Simulation summary

[HSEsol] WRu6Si5 in No. 65: unit cell volume = 301.5 Å³, number of atoms in the cell = 24
[r2SCAN] LiPdPt6 in No. 225: volume of the conventional unit cell = 472.0 Å³, number of formula units Z = 4
[r2SCAN] AlB4P5 in No. 160: unit cell volume (hexagonal axes, Z = 3) = 397.5 Å³
[SevenNet-0 (machine-learned potential)] Ta2AlWN2 in No. 11: conventional cell volume = 147.5 Å³, number of atoms in the cell = 12
[MS1] Mg3N2 in No. 167: volume of the unit cell (hexagonal axes) = 359.8 Å³, number of atoms in the cell = 30, volume per atom = 11.99 Å³
[revTPSS] ordered Ti0.5Zr0.5Zn in No. 225: unit cell volume = 258.1 Å³, number of atoms in the cell = 16
[r2SCAN] LuBO3 in Cmcm: volume of the unit cell (Z = 4) = 233.4 Å³
[r2SCAN] Pt7Cu2 in No. 162: cell volume V (9 atoms) = 131.2 Å³
[SevenNet-l3i5 (machine-learned potential)] CdAlPTe in No. 160: unit cell volume (hexagonal axes) = 325.0 Å³, number of formula units Z = 3
[r2SCAN] CaMgW2O8 in No. 82: conventional cell volume = 288.1 Å³, number of formula units Z = 2, volume per atom = 12.00 Å³
[r2SCAN] rock-salt NaBr in No. 225: unit cell volume (Z = 4) = 210.6 Å³, volume per atom = 26.33 Å³
[vdW-DF3-opt2] BiTeF in P3m1: conventional cell volume (Z = 1) = 75.12 Å³
[PBEsol] CrTi2O6 in No. 162: unit cell volume (9 atoms) = 87.48 Å³
[Stillinger-Weber (force field)] Cd5S3Se2 in No. 119: volume of the unit cell = 519.0 Å³, number of formula units Z = 2
[r2SCAN] YTh2S in No. 160: cell volume V (hexagonal axes) = 340.2 Å³, number of formula units Z = 3
[r2SCAN] TiMoGa6 in No. 123: unit-cell volume (Z = 1) = 120.8 Å³